Computed values

| Compound | Space group | System | Functional | Remark | Mean in-plane tensile surface stress [N/m] |
|---|---|---|---|---|---|
| CaMn4Si5O15 | P-1 | (01-1) surface, ending in half a plane of O over Mn (out of MnO), O (out of MnO), half a plane of O and Si | r²SCAN+U | - | 1.2 |
| O7Rb2U2 | P21/c, No. 14 | (100) facet, Rb-terminated, with O beneath | r2SCAN | - | 0.6 |
| ScFe6Sn6 | P6/mmm | (0001) surface, ending in half a plane of Sn over Sn | r2SCAN | - | 3.0 |
| Ba6CuPd | P-31c, No. 163 | (10-10) facet, Ba4Cu-terminated, with Ba4Pd2 beneath | r2SCAN | - | 0.2 |
| B2 AlIr | Pm-3m, No. 221 | (111) facet, terminated by a half-occupied layer of Ir, with Al beneath | r2SCAN | - | 3.0 |
| In2Mg4N | I41/amd, No. 141 | (103) facet, Mg2In-terminated, with Mg2InN beneath | r2SCAN | - | 0.7 |
| WC-type NNb | P-6m2, No. 187 | (0001) facet, terminated by a half-occupied layer of N, with Nb beneath | r2SCAN | - | -0.5 |
| O2SeSm2 | P-3m1, No. 164 | (10-10) facet, terminated by a half-occupied layer of Se, with SmO beneath | r2SCAN | 4f levels left out | -0.1 |
| Zr | P63/mmc, No. 194 | (10-12) facet, Zr-terminated, with 2 Zr beneath | r2SCAN | - | 1.5 |
| B2AsP | P-4m2 | (001) surface, ending in half a plane of As over B | r2SCAN | - | 2.5 |